Calculated properties

- CaCu2Si [P63/mmc]: DFT (PBEsol) unit cell volume (8 atoms) 139.0 Å³, volume per atom 17.38 Å³
- BiHg<sub>2</sub>Ba<sub>2</sub>K<sub>2</sub>Sb [P-4m2]: DFT (PBEsol) volume of the unit cell 277.6 Å³, number of atoms in the cell 8
- Zn<sub>2</sub>SrO<sub>3</sub> [Immm]: vdW-DF2 volume of the conventional unit cell (Z = 2) 161.2 Å³, volume per atom 13.43 Å³
- SrMgPd2Hg [I-4m2]: hybrid DFT (HSE06) conventional cell volume (10 atoms) 226.4 Å³, volume per atom 22.64 Å³
- ordered Si<sub>0.5</sub>Ge<sub>0.5</sub> [Cm]: PET-OMat-S (machine-learned potential) unit-cell volume 570.3 Å³, number of atoms in the cell 24
- Sn<sub>2</sub>BaO<sub>3</sub> [C2/c]: DFT (PBEsol) unit cell volume (24 atoms) 486.1 Å³
- Ag<sub>2</sub>F<sub>3</sub> [P4/mmm]: PET-MAD-S 1.6 (machine-learned potential) unit cell volume (5 atoms) 87.15 Å³
- BaGaGeH [P3m1]: DFT (PBEsol) cell volume (4 atoms) 81.72 Å³
- In<sub>2</sub>AgMnTe<sub>4</sub> [I-42m]: DFT (PBEsol) unit cell volume 527.1 Å³, number of formula units Z 2
- MoNb<sub>8</sub> [I4/mmm]: vdW-DF3-opt2 unit cell volume (Z = 2) 314.4 Å³
- In<sub>2</sub>Bi<sub>2</sub>Te<sub>3</sub>S<sub>3</sub> [Pm]: rVV10 conventional cell volume 299.1 Å³, number of atoms in the cell 10
- FeAgCs<sub>2</sub>Cl<sub>6</sub> double perovskite: r2SCAN+U cell volume 1091 Å³, number of formula units Z 4
- As<sub>8</sub>O<sub>13</sub> [R-3m]: r2SCAN+D4 unit cell volume (hexagonal axes) 2013 Å³, number of atoms in the cell 126
- ReBa<sub>2</sub>CO<sub>3</sub> [Immm]: DFT (r2SCAN) cell volume (14 atoms) 219.8 Å³, volume per atom 15.70 Å³
- In3GaAs4 [P3m1]: PET-OMAD-S+D3(BJ) (machine-learned potential) unit-cell volume 208.3 Å³, number of atoms in the cell 8
- InZnSr<sub>6</sub> [Cmmm]: SevenNet-l3i5 (machine-learned potential) volume of the conventional unit cell 713.9 Å³, number of atoms in the cell 16
- Cs<sub>4</sub>Sn<sub>2</sub>O<sub>2</sub>F<sub>10</sub> [C2/m]: r2SCAN+rVV10 volume of the conventional unit cell 781.9 Å³, number of atoms in the cell 36
- NiPbRb<sub>2</sub>Br<sub>6</sub> [Fm-3m]: r2SCAN+U+rVV10 cell volume (40 atoms) 1311 Å³
- KCsNO<sub>8</sub>I [I-4m2]: DFT (LDA) unit cell volume (Z = 2) 394.2 Å³, volume per atom 16.42 Å³
- MgCdZn2O4 [Pmm2]: DFT (PBE) unit cell volume 107.9 Å³, number of formula units Z 1, volume per atom 13.49 Å³
- Sn<sub>3</sub>Tl<sub>4</sub>O<sub>8</sub> [P-3m1]: DFT (r2SCAN) unit cell volume 314.5 Å³, number of atoms in the cell 15
- ordered Ba<sub>0.5</sub>Sr<sub>0.5</sub>Ag<sub>5</sub> [Pmmm]: DFT (r2SCAN) unit cell volume 265.6 Å³, number of atoms in the cell 12
- SrGe<sub>2</sub>O<sub>5</sub> [Cmce]: hybrid DFT (HSE06) unit-cell volume 734.1 Å³, number of atoms in the cell 64
- Ag<sub>2</sub>ClI [P4mm]: PBE+D3(BJ) unit-cell volume 100.5 Å³, number of formula units Z 1